First-principles data

crystal	space group	case	method	result
monoclinic Sc$_{2}$Se$_{2}$S	C2/m	substitutional Zr impurity at the Sc site (ZrSc), Wyckoff site 4g, x = 0, y = 0.34, z = 0, growth conditions minimizing the defect's E$_{form}$	r2SCAN with HSE06 band edges	defect formation energy at the valence band maximum (q = +1) -1.13 eV; defect formation energy at the valence band maximum (q = 0) 0.38 eV
monoclinic C$_{12}$H$_{14}$Br$_{2}$SiZr	C2/c	-	r2SCAN+rVV10	electron effective mass 8.50 m_0
Ba8AgBi5	I-4	-	r2SCAN with spin–orbit coupling	magnitude of the valence-band spin splitting 160 meV; CB spin splitting 13 meV; spin-splitting coefficient α$_{CB}$ 0.14 eV Å
orthorhombic gold(II) sulfate	Pbca	-	r2SCAN+rVV10	effective mass of electrons along the crystallographic c axis 16 m_0; electron mass parallel to the a-axis 16 m_0; b-axis electron effective mass 41 m_0